Hf2SnSe4Te2 (C2/m), constrained to the Hf2TiSe4Te2 lattice by LDA => average DOS within approximately ±0.2 eV of the Fermi level 0.258 states/eV per atom
TiRu2 (Fd-3m) by AM05 => average DOS within approximately ±0.2 eV of the Fermi level 1.202 states/eV per atom